trigonal ordered Ga0.875Al0.125N (space group P3m1, No. 156) was studied in GFN1-xTB (tight binding), where its unit-cell volume equals 206.1 Å³ and its number of atoms in the cell equals 16.